Simulation summary

Compound & Space group & Theory & N(E$_{F}$) [per eV per atom] \\
\hline
tetragonal LaPtCuSi$_{2}$ & #119 & r2SCAN meta-GGA & 0.37 \\
tetragonal ordered SrAg$_{2}$In$_{0.5}$Al$_{1.5}$ & #115 & r2SCAN meta-GGA & 0.45 \\
tetragonal Y$_{2}$MgCu$_{2}$ & #127 & r2SCAN meta-GGA & 1.07 \\
CeCo2GeN & Cmcm & r2SCAN meta-GGA & 0.62 \\
cubic Ca$_{6}$Mg$_{2}$Ir & #225 & r2SCAN meta-GGA & 0.62 \\
cubic MgPtGe & #216 & r2SCAN meta-GGA & 0.43 \\
HfTi2Ga2 & P4/mbm & r2SCAN meta-GGA & 0.75 \\
hexagonal ordered Ba$_{0.5}$Ca$_{0.5}$Pd$_{2}$Sn & #187 & r2SCAN meta-GGA & 0.54 \\
monoclinic LiZr$_{5}$P$_{6}$ & #12 & r2SCAN meta-GGA & 0.33 \\
monoclinic Co$_{3}$Ni$_{4}$Rh & #12 & r2SCAN meta-GGA & 0.95 \\
orthorhombic YMgSn$_{3}$ & #57 & r2SCAN meta-GGA & 0.45 \\